compound; symmetry; functional; result
monoclinic Cu3In2ScO6; C2/m, monoclinic; DFT-r2SCAN; "cell volume 321.5 Å³; number of atoms in the cell 24"
cubic cobalt phosphoselenide (CoPSe); P2_13, cubic; DFT-PBEsol; unit-cell volume (12 atoms) 168.4 Å³
(AsCl4)(AsF6); P4/n; r2SCAN+D4; unit-cell volume (24 atoms) 456.2 Å³
Cu2ZnSiSe4; Pc; r2SCAN+rVV10; "cell volume 333.9 Å³; number of atoms in the cell 16; volume per atom 20.87 Å³"
trigonal PbCdSnS3; P3m1, trigonal; DFT-PBEsol; "unit cell volume 137.9 Å³; number of atoms in the cell 6; volume per atom 22.98 Å³"
monoclinic Co5Al; C2/m, monoclinic; DFT-r2SCAN; "cell volume 135.7 Å³; number of atoms in the cell 12"
tetragonal W2Ta2Si7Ge; I4mm, tetragonal; optB88-vdW; "unit cell volume 349.8 Å³; number of formula units Z 2"
orthorhombic Ac2NpO6; Pnnm, orthorhombic; DFT-r2SCAN; "conventional cell volume 361.8 Å³; number of atoms in the cell 18"
Ti2TaRh; P4/mmm; DFT-r2SCAN; "unit-cell volume 64.00 Å³; number of atoms in the cell 4"
cubic Ni3AgIn4; Im-3m, cubic; r2SCAN+rVV10; "unit cell volume 257.8 Å³; number of formula units Z 2; volume per atom 16.11 Å³"
MoWCSi; P31m; DFT-PBEsol; "volume of the unit cell 148.3 Å³; number of formula units Z 3; volume per atom 12.36 Å³"
tetragonal LiGdCuI5; I-4, tetragonal; DFT-r2SCAN; "unit cell volume 580.5 Å³; number of atoms in the cell 16"
orthorhombic WNiBe; Imma, orthorhombic; DFT-r2SCAN; "cell volume V 133.2 Å³; number of formula units Z 4"
Ca2Pt2In; C2/c; DFT-PBEsol; "unit cell volume (20 atoms) 442.1 Å³; volume per atom 22.11 Å³"
monoclinic K2Ag3Br5; C2/m, monoclinic; SevenNet-l3i5+D3(BJ) (machine-learned potential); unit cell volume (20 atoms) 568.4 Å³
trigonal Zr2HfO6; P-3m1, trigonal; SevenNet-l3i5+D3(BJ) (machine-learned potential); "conventional cell volume 99.39 Å³; number of formula units Z 1; volume per atom 11.04 Å³"
triclinic CsVOBrCl3; P1, triclinic; r2SCAN-L; "unit-cell volume 195.6 Å³; number of atoms in the cell 7"
orthorhombic CaGeN2; P2_12_12_1, orthorhombic; DFT-r2SCAN; "volume of the unit cell (16 atoms) 208.8 Å³; volume per atom 13.05 Å³"
Pt3Ag; C2/m; r2SCAN+D3(BJ); "volume of the conventional unit cell 123.2 Å³; number of formula units Z 2"
SiGe9; I-4m2; DFT-PBEsol; "volume of the unit cell 449.3 Å³; number of formula units Z 2"
Pb2CdS2Se; P3m1; DFT (LDA); "cell volume V 143.2 Å³; number of atoms in the cell 6"
tetragonal HfW; P4/nmm, tetragonal; DFT (LDA); volume of the conventional unit cell (Z = 2) 70.84 Å³
hexagonal Ra3SnO; P6_3/mmc, hexagonal; DFT-HSE06; volume of the unit cell (10 atoms) 362.6 Å³
rhombohedral MgS2C2O6F6; R-3, rhombohedral; HSE06+D3; "unit cell volume (hexagonal axes) 670.0 Å³; number of atoms in the cell 51"
ZrTaMoSi6; P2; DFT-PBEsol; "cell volume V (Z = 1) 130.8 Å³; volume per atom 14.54 Å³"
orthorhombic MgZnO2; Pmn2_1, orthorhombic; MACE-MPA-0 (machine-learned potential); "unit cell volume 102.5 Å³; number of atoms in the cell 8"
ScMoO4; Pbcn; DFT-r2SCAN; "volume of the unit cell (Z = 4) 275.5 Å³; volume per atom 11.48 Å³"
rhombohedral Ga4PAsSb2; R3m, rhombohedral; DFT-PBEsol; "cell volume (hexagonal axes) 597.9 Å³; number of atoms in the cell 24"
KSr2OsO5; Immm; DFT-r2SCAN; unit cell volume (18 atoms) 272.9 Å³
orthorhombic Rb2Cu3S4; Fmmm, orthorhombic; DFT-r2SCAN; "volume of the unit cell (Z = 4) 863.9 Å³; volume per atom 24.00 Å³"
orthorhombic bismuth sulfochloride (BiSCl); Pnma, orthorhombic; DFT-r2SCAN; "unit cell volume 325.2 Å³; number of formula units Z 4; volume per atom 27.10 Å³"
rhombohedral V3Sb2; R-3m, rhombohedral; DFT-PBEsol; "cell volume V (hexagonal axes, 30 atoms) 520.0 Å³; volume per atom 17.33 Å³"